Computed values

compound & symmetry & functional & calculated energy band gap [eV] \\
\hline
WGaBa$_{2}$O$_{6}$ & R-3m, No. 166 & HSE06 & 1.18 \\